crystal; space group; system; functional; remark; result
Cd2Mg2Se5Zn; Imm2; -; HLE17; -; orientationally averaged effective hole mass (harmonic average) 0.576 mₑ
P6S18Zn4; C2/m; -; r²SCAN+rVV10; -; specific isochoric heat capacity c_v at T = 298 K 0.573 J/(g K)
Cu5Pt6Sc; P2/m; -; r²SCAN; -; "absorptive part of the interband relative permittivity at 0.5 eV 96; absorptive part of the interband relative permittivity at 0.75 eV 55; absorptive part of the interband relative permittivity at 1 eV 37; absorptive part of the interband relative permittivity at 1.25 eV 32; absorptive part of the interband relative permittivity at 1.5 eV 27; absorptive part of the interband relative permittivity at 2 eV 18"
römerite (Fe3(SO4)4·14H2O); -; -; HSE; -; max abs(m) in Fe atomic spheres 4.09 μ_B
hexagonal FeInO3; -; (10-10) facet, FeO2-terminated, with In2O2 beneath, from the bulk band edges; HSE; -; surface ionisation energy 6.50 eV
NbBO4; I-4; -; r²SCAN+SOC; -; r2SCAN+SOC band gap 4.92 eV
Ag3CuHg2S8Si2; P1; -; AM05; -; electron band mass 0.18 mₑ
BaMg2Ag2; I4/mmm; -; r²SCAN; -; ΔH_f -0.21 eV/atom
GaSe2; P-1; -; r²SCAN+rVV10; -; "bulk/shear modulus ratio 2.22; longitudinal wave velocity 2.94 km s⁻¹; shear-wave speed c_s 1.56 km s⁻¹; average sound velocity 1.74 km s⁻¹; T_Debye 175 K; theoretical minimum κ_L 0.39 W/mK"
CdNdOP; R-3m; -; r²SCAN; -; "Nd–O nearest-neighbor distance 2.32 Å; Cd–P nearest-neighbor distance 2.55 Å"
IrMn4V5; P4/mmm; -; r²SCAN; -; "unscreened Drude ħω_p 4.07 eV; minimum unscreened ħω_p over polarizations 3.82 eV; lowest plasmon energy ħω_pl 14.77 eV; solar absorptivity of the opaque material 43 %; visible transmittance T_vis at a film thickness of 10 nm 23 %; energy width ΔE of the hyperbolic window 0.00 eV"
monolayer MoSi2N4 on Y(10-10); -; -; r²SCAN+rVV10; -; "unrelaxed work of separation W_sep 0.543 J m-2; interface distance d 2.56 Å; WF of the contact 3.44 eV; vacuum-level shift ΔE_vac upon sheet adsorption -0.111 eV"
La3O6Sc; R-3; at 300 K; r²SCAN; -; "100 × F_cubic/F_harmonic at classical thermal displacements 14; 100 × τ_4ph⁻¹/τ_total⁻¹ for heat-carrying modes 3; percentage of κ_lat carried by phonon coherences 8"
Cr0.25Fe0.75B4; Pnnm; randomly substituted solid solution; r²SCAN; -; V/N 7.2 Å^3/atom
Bi6LaO20P4; P-1; -; r²SCAN shifted to the HSE06 gap; -; "calculated optical absorption onset relative to E_g 0.67 eV; photon energy hν at the 10 per micron onset of direct absorption 4.62 eV; maximum theoretical PV efficiency for a 0.5-micrometer-thick absorber (direct absorption only) 14.3 %"
CrIn2O8Sb; Cmmm; -; r²SCAN+U shifted to the HSE06 gap; -; "long-wavelength refractive index 2.44; ε_∞ 5.95; index of refraction at 589 nm 3.07; optical anisotropy Δn in the long-wavelength limit 0.498; birefringence (λ = 589 nm) 1.042; photon energy hν at the 1 per micron onset of direct absorption 2.15 eV"
Ge2SiY; Cmcm; -; r²SCAN+rVV10; -; V/N 20.0 Å^3/atom
scheelite-type CaZnF4(001)/kesterite Cu2ZnSnS4(100) heterojunction; -; -; r²SCAN+rVV10 with HSE06 band edges; -; "valence band offset E_v(CaZnF4) − E_v(Cu2ZnSnS4) -4.75 eV; conduction band offset E_c(CaZnF4) − E_c(Cu2ZnSnS4) 1.74 eV"
Ba2O6RhTe; R-3m; -; r²SCAN+SOC; The undoped crystal's own electrons and holes change the coefficient by 10 μV/K or more up to 10¹⁸ per cm³ at 900 K, and the second set's often at heavier doping and lower temperature too. Those values hang on the gap, and on giving electrons and holes the same relaxation time. r2SCAN usually makes a gap too narrow. HSE06 gives these bands a gap of 1.47 eV; "thermopower S (undoped, a direction, 600 K) 604 μV K⁻¹; thermopower S (undoped, a direction, 900 K) 421 μV K⁻¹; intrinsic Seebeck coefficient along the c axis at 600 K -201 μV K⁻¹; intrinsic Seebeck coefficient along the c axis at 900 K -179 μV K⁻¹"
CuHf4N2; Cmcm; -; r²SCAN; -; mean interband ε″ (800–2500 nm) 26
S3Sc4Te; Cmmm; no spin; r²SCAN; -; "shear modulus of elasticity 52.4 GPa; Young's modulus 132 GPa"
HfSe6Te2Zr3; Cm; Br atom occupying a Se lattice site (site 4 of 6), 1 in 24; LDA; doubtful: it includes the strain energy of another functional's geometry; substitution energy E_sub -0.52 eV
Zr5Au4Co; P4/mmm; -; SevenNet-l3i5 (machine-learned potential); -; ΔH_f -0.44 eV/atom
yttrium aluminium monoclinic (Y4Al2O9); -; Mg atom occupying an Al lattice site, site 4e at 0.35 0.68 0.89, in the growth that favours it most; r²SCAN with HSE06 band edges; -; "defect formation energy of the +1 charge state for E_F at the valence band edge 1.25 eV; defect formation energy of the 0 charge state for E_F at the valence band edge 1.93 eV; defect formation energy of the -1 charge state for E_F at the valence band edge 3.45 eV"